DFT results

FeGa5 (space group I4/mcm), (001) surface, slab: large
functional: RPBE
energy of hydrogen adsorption with the revised Perdew–Burke–Ernzerhof (RPBE) functional: -0.20 eV
ΔE_CO* (RPBE): -0.91 eV
RPBE adsorption energy of H relative to that of CO: 0.71 eV

(100)-oriented cubic ZrN surface, slab: large
functional: RPBE
energy of hydrogen adsorption with the revised Perdew–Burke–Ernzerhof (RPBE) functional: -0.02 eV

(001)-oriented VCr2FeMgLiO8 surface (space group C2/m)
functional: RPBE
energy of hydrogen adsorption with the revised Perdew–Burke–Ernzerhof (RPBE) functional: -0.35 eV
ΔE_OH* (RPBE): -1.02 eV
RPBE adsorption energy of H relative to that of OH: 0.67 eV

(010)-oriented CdCuRhMgSb2 surface (space group Cc)
functional: RPBE
energy of hydrogen adsorption with the revised Perdew–Burke–Ernzerhof (RPBE) functional: -0.21 eV

(010)-oriented Mn5Si surface (space group C2/m), slab: large
functional: RPBE
remark: relaxed again to a b axis 12% shorter than its try's
energy of hydrogen adsorption with the revised Perdew–Burke–Ernzerhof (RPBE) functional: -0.32 eV
energy of nitrogen adsorption with the revised Perdew–Burke–Ernzerhof (RPBE) functional: -1.81 eV
hydrogen adsorption energy minus nitrogen adsorption energy calculated with the RPBE functional: 1.484 eV

(10-14)-oriented CrTiC2 surface (space group R-3m), slab: large
functional: RPBE
energy of hydrogen adsorption with the revised Perdew–Burke–Ernzerhof (RPBE) functional: -0.22 eV